Simulation summary

According to r2SCAN+SOC, electron transport in ZnAg2SiTe4 (space group I-4, tetragonal) (remark: The undoped crystal's own electrons and holes change the coefficient by 10 μV/K or more up to 10¹⁸ per cm³ at 900 K, and the second set's often at heavier doping and lower temperature too. Those values hang on the gap, and on giving electrons and holes the same relaxation time. r2SCAN usually makes a gap too narrow. HSE06 gives these bands a gap of 1.38 eV) has a thermopower S with 1e+18 carriers/cm³ at 900 K of -552 uV/K, a thermopower S with 1e+19 carriers/cm³ at 900 K of -372 uV/K, a thermopower S with 1e+20 carriers/cm³ at 900 K of -207 uV/K and a thermopower S with 1e+21 carriers/cm³ at 900 K of -89 uV/K.